First-principles data

With r²SCAN, we obtain for Au4In3Sb (I4/mmm) a cell volume of 367.8 Å³ and a number of atoms in the cell of 16.
Calculations on K3Ag2AuAs2 (C2/m) with r²SCAN yield a cell volume of 440.7 Å³ and a number of formula units Z of 2.
Calculations on fluorite-type H2Pr with r²SCAN0 yield a cell volume of 171.1 Å³, a number of formula units Z of 4 and a volume per atom of 14.26 Å³.
With PBEsol, we obtain for FeLaO6SrTi (#216) (remark: doubtful) a cell volume of 445.7 Å³ and a number of formula units Z of 4.
With r²SCAN, we obtain for BeCo2O4 (Imma) a cell volume (56 atoms) of 455.3 Å³.
Calculations on AcNi2Sn2 intermetallic (#12) with r²SCAN yield a cell volume (10 atoms) of 217.4 Å³.
Calculations on CaN2Si (#122) with r²SCAN yield a cell volume of 191.7 Å³, a number of atoms in the cell of 16 and a volume per atom of 11.98 Å³.
With r²SCAN, we obtain for C16Ga5SnTa22Tl (#156) a cell volume (Z = 1) of 594.5 Å³ and a volume per atom of 13.21 Å³.